r2SCAN run on IrPt2Zn6 (space group C2/m) finished: ρλ product along the least favorable axis = 18.2 ×10⁻¹⁶ Ω m²
r2SCAN run on TaCoB2 (space group Pnma) finished: ρλ product along the least favorable axis = 35.2 ×10⁻¹⁶ Ω m²
r2SCAN run on Ta4Nb3V (space group P4/mmm, #123) finished: ρλ product along the least favorable axis = 12.7 ×10⁻¹⁶ Ω m²
r2SCAN+rVV10 run on Ba6Te3SeI2 (space group C2/m, #12) finished: ρλ product along the least favorable axis = 40.8 ×10⁻¹⁶ Ω m²